First-principles data

| formula | space group | case | functional | remark | result | experimental value |
|---|---|---|---|---|---|---|
| HgBeTe2 | I-42d | - | strained cells' levels (r2SCAN, without spin-orbit coupling) | - | hole deformation potential Ξ_h 1.8 eV | - |
| YAgF4 | I41/amd, no. 141 | - | r2SCAN | - | electron effective mass in the ab plane 0.55 m0; conduction-band effective mass along c 0.64 m0 | - |
| MgZrN2 | Pnma, no. 62 | - | r2SCAN | - | atomic volume 13.3 Å^3/atom | - |
| SrIn2Se4 | Fddd, no. 70 | Mg_In, site 32h at 0.09 0.0 0.95 | r2SCAN+rVV10 with HSE06 band edges | further charges may be stable | zero-phonon energy for electron capture at a centre of charge 0 2.04 eV; reorganisation energy λ for electron capture by a centre of charge 0 0.41 eV; mean phonon energy ħω for electron capture at q = 0 21 meV; S (Huang–Rhys, lower bound) for e⁻ capture at q = 0 19.9; classical ΔE_b for nonradiative electron capture at charge 0 1.64 eV; photoluminescence peak energy for radiative recombination of a conduction-band electron with the defect in charge state 0 1.63 eV | - |
| B in place of Ge at the interface of NiGe(101) on Ge(111) | - | 0.9×10¹⁴ per cm² | r2SCAN | an idealized interface; this method failed its lab check | impurity energy at the interface relative to the Ge interior -0.38 eV; E(solute at interface) − E(solute in bulk NiGe) -0.56 eV | - |
| BaMnO3 | P63mc, no. 186 | on the r2SCAN+U structure | HSE06 | on the structure from r²SCAN+U, of the electrons alone, at long wavelengths | index of refraction (n) 2.13; double refraction 0.494 | - |
| Ba2ScMg2Bi4 | C2/m, no. 12 | - | r2SCAN+rVV10 | - | spectral reflectance R(λ) at 450 nm 44 %; spectral reflectance R(λ) at 550 nm 40 %; spectral reflectance R(λ) at 633 nm 38 %; spectral reflectance R(λ) at 650 nm 39 % | - |
| NpIrSn | P-62m, no. 189 | - | HSE06 | - | electronic DOS in a window of about ±0.2 eV centered on the Fermi energy 0.277 states/eV per atom; spin polarization near E_F 49.42 %; largest single-site spin moment (m_max) 3.121 Bohr magnetons | - |
| GeIrTe | P21/c | holes | r2SCAN+SOC | The undoped crystal's own electrons and holes change the coefficient by 10 μV/K or more up to 10¹⁸ per cm³ at 900 K, and the second set's often at heavier doping and lower temperature too. Those values hang on the gap, and on giving electrons and holes the same relaxation time. r2SCAN usually makes a gap too narrow. HSE06 gives these bands a gap of 1.32 eV | Seebeck coefficient α for a doping density of 1e+18/cm³ at 900 K 505 uV/K; Seebeck coefficient α for a doping density of 1e+19/cm³ at 900 K 510 uV/K; Seebeck coefficient α for a doping density of 1e+20/cm³ at 900 K 319 uV/K; Seebeck coefficient α for a doping density of 1e+21/cm³ at 900 K 149 uV/K | - |
| rock-salt NaF | Fm-3m, no. 225 | - | BLYP | - | high-frequency dielectric constant 1.84 | electronic permittivity 1.74 (rocksalt, long-wavelength electronic) |
| TaFeP | Pnma, no. 62 | - | the Boltzmann equation for a metal (on r2SCAN's electron-phonon coupling, with PBEsol's spin-orbit correction) | - | conduction-electron mean free path at 300 K calculated with r2SCAN plus any correction for spin-orbit interaction 7.9 nm; electron-phonon resistivity ρ_e-ph at T = 300 K 52.41 uOhm cm; r2SCAN resistivity of a square wire of width 8 nm at 300 K, including any spin-orbit correction 79.8 uOhm cm; τ_Drude (300 K, r2SCAN, SOC-corrected where applicable) 29.6 fs; r2SCAN electrical resistivity anisotropy ratio (max/min, including any SOC correction) 1.54; electrical resistivity due to phonon scattering at 300 K in the direction of highest conductivity (r²SCAN plus any spin-orbit coupling correction) 41.95 uOhm cm | - |
| a-Ge20As13Te67 | - | - | r2SCAN with HSE06's shift | a learned potential made the glass; this method failed a lab check: Tauc gap, between like materials | calculated Tauc bandgap E_g 0.724 eV | - |
| SrCa3Hf4O12 | Pm | - | r2SCAN | - | energy offset between the first and second valence bands 0.00 eV | - |
| YPdCu4 | R3m, no. 160 | on the lattice of YPdAu4 | PBEsol | - | lowest ω_opt(Γ) (< 0 if imaginary) -40.87 cm⁻¹ | - |
| Bi5CuS8 | F-43m, no. 216 | - | r2SCAN+rVV10 | - | electron DOS effective mass 0.85 m0; effective density of states in the conduction band at 300 K 2e+19 cm⁻³; E_CB2 − E_CB1 0.41 eV; m_h* 1.8 m0; hole DOS effective mass 10 m0; N_v at 300 K 8.3e+20 cm⁻³ | - |
| BeSe2 | Pa-3 | - | PBEsol | - | incompressibility 80 GPa | - |
| Mg3Pd2In9 | Immm, no. 71 | - | r2SCAN | - | imaginary part of the interband dielectric function at 0.5 eV 95; imaginary part of the interband dielectric function at 0.75 eV 77; imaginary part of the interband dielectric function at 1 eV 69; imaginary part of the interband dielectric function at 1.25 eV 51; imaginary part of the interband dielectric function at 1.5 eV 36; imaginary part of the interband dielectric function at 2 eV 25 | - |
| Tl2SrPbSi2Te6 | P-31c, no. 163 | - | r2SCAN+rVV10 | - | magnetization M 0.00 Bohr magnetons per atom | - |
| KEuHgSe3 | Cmcm, no. 63 | - | r2SCAN+rVV10 | - | Eu spin moment magnitude (with SOC) 6.43 Bohr magnetons | - |
| Bi2RhS4Cl | C2/m | - | r2SCAN+rVV10 shifted to the HSE06 gap | - | RI (long-wavelength limit) 3.30; high-frequency dielectric constant 10.9; optical constant n at 589 nm 4.31; optical birefringence (λ → ∞) 0.658; birefringence at a wavelength of 589 nm 1.671; threshold energy for direct absorption of 1 per micrometer 1.66 eV | - |
| Sc3Rh7As4 | C2/m, no. 12 | - | r2SCAN | - | resistivity–mean free path product along the worst axis 38.8 ×10⁻¹⁶ Ω m² | - |
| Sr2SnVO6 | P21/c, no. 14 | - | r2SCAN+U and HSE06 | - | static relative permittivity 27.4 | - |
| Sc2Pd2AgAu | Amm2 | - | r2SCAN | - | atomic volume 17.6 Å^3/atom | - |
| C20H16Br4FeS8Se8 | P-1, no. 2 | -0.5% uniaxial strain along [010] | SOGGA | - | magnetization M 0.08 Bohr magnetons per atom | - |
| IrS2 | Pnma, no. 62 | at 600 K | r2SCAN | - | cubic anharmonic force as a percentage of the harmonic force at classical thermal displacements 16; percentage contribution of four-phonon processes to the scattering of heat-carrying phonons 5; percent of lattice heat conduction due to interband phonon tunneling 2 | - |
| Al2CTe | P-4m2, no. 115 | - | PBEsol+D3(BJ) | - | calculated bandgap energy 0.00 eV | - |
| AgSnVO5 | C2/c | - | r2SCAN | - | effective mass of holes in the b direction 3.9 m0; hole effective mass at 8 degrees from the crystallographic a direction 6.4 m0; effective mass of holes at 8° to the ab-plane normal 21 m0 | - |
| ordered AgTe0.5S1.5 | Cc, no. 9 | V_Te, in the growth that favours it most | r2SCAN with HSE06 band edges | further charges may be stable | E_f(q = +2, E_F = E_VBM) 0.15 eV; E_f(q = +1, E_F = E_VBM) 0.29 eV; E_f(q = 0, E_F = E_VBM) 0.94 eV; E_f(q = -1, E_F = E_VBM) 2.94 eV; E_f(q = -2, E_F = E_VBM) 4.32 eV; E_f(q = -3, E_F = E_VBM) 6.01 eV | - |
| Gd3Al2 | P42/mnm | - | r2SCAN | - | magnetization M 4.95 Bohr magnetons per atom | Gd3Al2 (phase not stated): saturation moment per atom 4.29 μB (polycrystal) |
| Sb4(P2Se6)3 | P21/c, no. 14 | N_Se, site 4e at 0.13 0.15 0.06, in the growth that favours it most | r2SCAN+rVV10 with HSE06 band edges | further charges may be stable | ΔH_f (E_F = E_VBM + E_g/2) 1.81 eV | - |
| ZnBe2Se3 | Cc, no. 9 | - | r2SCAN+rVV10 | - | magnetization M 0.00 Bohr magnetons per atom | - |
| Y2Pd4InAl | P-3m1 | - | r2SCAN | - | shortest Pd–Al distance 2.66 angstrom; shortest Pd–In distance 2.70 angstrom; shortest Y–Pd distance 2.93 angstrom | - |